Compound, Symmetry, Method, ΔE_f [eV per atom]
Y3IrO6, R-3, DFT-r2SCAN, -3.0
Ni3Ir2Cu, Fddd, DFT-r2SCAN, 0.0
RhLaP, I4_1md, BEEF-vdW, -1.3
AlHg4Hf5, P4/mmm, r2SCAN+SOC, -0.2
HfNiTe4, P-3m1, r2SCAN+rVV10, -0.6
SnNi2Sc2, Immm, DFT-r2SCAN, -0.6
AgK2Sb, Cmcm, r2SCAN+rVV10, -0.5
β-Ni2As2O7, C2/m, DFT-r2SCAN, -1.3
Mo2GeN, P6_3/mmc, DFT-r2SCAN, -0.1
Ag2GeS2Se, Cmc21, r2SCAN+D3(BJ)-ATM, -0.3
pyrochlore Ru2Bi2O7, -, SCAN, -1.2
Mg2LaP2, P-3m1, DFT-r2SCAN, -1.2
Pt3Rh12Cr, P4/mmm, DFT-r2SCAN, -0.1
RuAlO3, C2/c, DFT-r2SCAN, -2.1
WTi7C8, P4_332, DFT-r2SCAN, -0.9
Na3CuTa4O12, Pm, DFT-r2SCAN, -2.7